Computed values

We ran MACE-MPA-0 (machine-learned potential) on BaO6Ru2Sr (Fm-3m, cubic) and found that its volume of the unit cell is 521.0 Å³ and its number of formula units Z is 4. We ran PBEsol on Al2Ge2LaRb (Pmm2, orthorhombic) and found that its unit cell volume is 153.8 Å³ and its number of formula units Z is 1. We ran r2SCAN+D3(BJ)-ATM on GaNb (I41/amd, tetragonal) and found that its unit-cell volume (16 atoms) is 262.0 Å³. We ran r2SCAN+rVV10 on AuK3Se2 (R-3c, rhombohedral) and found that its cell volume (hexagonal axes) is 1222 Å³, its number of formula units Z is 6 and its volume per atom is 33.94 Å³. We ran PET-OMat-S (machine-learned potential) on F6MoZn (I4/mmm, tetragonal) and found that its cell volume (16 atoms) is 263.4 Å³. When B3W3Zr2 (Cmcm, orthorhombic) is calculated with r2SCAN, the cell volume V (Z = 4) is 419.2 Å³ and the volume per atom is 13.10 Å³. We ran SevenNet-l3i5 (machine-learned potential) on CdS (P63/mmc, hexagonal) and found that its unit cell volume is 84.27 Å³ and its number of atoms in the cell is 4. We ran MACE-MPA-0 (machine-learned potential) on GaMnPd2 (Fm-3m, cubic) and found that its cell volume V is 239.3 Å³ and its number of atoms in the cell is 16.